Simulation summary

At the PBEsol level, W shows a cell volume (2 atoms) of 31.48 Å³.
At the r2SCAN level, tetragonal CsKNa2Mg4P4 (#107) shows a cell volume of 614.6 Å³ and a number of atoms in the cell of 24.
According to r²SCAN+rVV10, C16H14IN3O2 (P1) has a cell volume of 368.3 Å³ and a number of atoms in the cell of 36.
According to r²SCAN+rVV10, MnP-type NiGe has a cell volume (8 atoms) of 105.2 Å³ and a volume per atom of 13.15 Å³.
At the PET-OMAD-S (machine-learned potential) level, monoclinic TiTaGe2Si2 (#5) shows a cell volume of 178.2 Å³ and a number of formula units Z of 2.
At the PET-OMAD-S (machine-learned potential) level, trigonal GeTiCSn (#156) shows a cell volume of 72.73 Å³, a number of formula units Z of 1 and a volume per atom of 18.18 Å³.
At the r²SCAN+U level, rhombohedral Fe2(PO4)3 (#167) shows a cell volume (hexagonal axes) of 1472 Å³, a number of formula units Z of 6 and a volume per atom of 14.43 Å³.
At the r²SCAN+rVV10 level, monoclinic BaLa5Bi6 (#12) shows a cell volume of 903.1 Å³, a number of formula units Z of 2 and a volume per atom of 37.63 Å³.
At the PBEsol level, trigonal Pb3Se2Te (#164) shows a cell volume of 179.6 Å³, a number of atoms in the cell of 6 and a volume per atom of 29.94 Å³.
At the PET-OMAD-S (machine-learned potential) level, tetragonal RhPtAl2 (#123) shows a cell volume (4 atoms) of 54.80 Å³.
At the optB88-vdW level, tetragonal FeNi4 (#87) shows a cell volume (10 atoms) of 109.7 Å³ and a volume per atom of 10.97 Å³.
According to PBEsol+D4, Cs2Li4PSb (Pmm2) has a cell volume of 215.1 Å³ and a number of atoms in the cell of 8.
At the PBEsol level, monoclinic Ag2GeS3 (#9) shows a cell volume (Z = 4) of 516.2 Å³ and a volume per atom of 21.51 Å³.
At the r²SCAN+D3(BJ)-ATM level, triclinic Nb4N4S3O (#1) shows a cell volume (12 atoms) of 163.0 Å³.
At the r2SCAN level, Ga4NP3 (R3m) shows a cell volume (hexagonal axes, 24 atoms) of 431.4 Å³.
According to r2SCAN, HfTaN3 (C2/m) has a cell volume of 278.4 Å³ and a number of atoms in the cell of 20.
At the GFN1-xTB (tight binding) level, tetragonal SnGe7 (#121) shows a cell volume of 401.7 Å³ and a number of formula units Z of 2.
At the PBEsol level, HfTiN2 (C2/m) shows a cell volume of 249.9 Å³ and a number of formula units Z of 6.
According to AM05, γ′-NbCo3 has a cell volume (Z = 1) of 46.21 Å³ and a volume per atom of 11.55 Å³.
At the PBEsol+D3(BJ) level, monoclinic MgIn2O4 (#11) shows a cell volume of 183.6 Å³ and a number of formula units Z of 2.
At the r2SCAN level, orthorhombic ScRu3B4 (#63) shows a cell volume (32 atoms) of 335.0 Å³.
According to LDA, hexagonal Cu3Sn (#194) has a cell volume (8 atoms) of 107.0 Å³.
At the PBE level, orthorhombic Er2Cr3Pd2 (#63) shows a cell volume of 521.1 Å³ and a number of atoms in the cell of 28.
At the PBE+D3(BJ) level, ZnGeAs2 (P-4m2) shows a cell volume of 91.28 Å³ and a number of atoms in the cell of 4.
At the rev-vdW-DF2 level, GeO (Pmn21) shows a cell volume (4 atoms) of 64.17 Å³ and a volume per atom of 16.04 Å³.
According to PET-OMat-S (machine-learned potential), Pb2GeZnTe4 (Cmmm) has a cell volume (Z = 2) of 505.9 Å³.
At the r2SCAN level, orthorhombic Rb2Li2ZnCdSe4 (#21) shows a cell volume of 514.7 Å³ and a number of formula units Z of 2.
At the PBE level, monoclinic Cu2Mn2AsSb (#11) shows a cell volume (12 atoms) of 192.2 Å³.
According to r2SCAN, ZrMoN2 (P4/mmm) has a cell volume of 44.29 Å³ and a number of formula units Z of 1.
According to SevenNet-0 (machine-learned potential), trigonal ScInYN3 (#156) has a cell volume (Z = 1) of 78.25 Å³.
At the revPBE+D3 level, hexagonal Laves phase HfAl2 shows a cell volume of 199.1 Å³, a number of atoms in the cell of 12 and a volume per atom of 16.59 Å³.
According to r²SCAN+rVV10, monoclinic CoAlCl6 (#15) has a cell volume of 667.3 Å³ and a number of atoms in the cell of 32.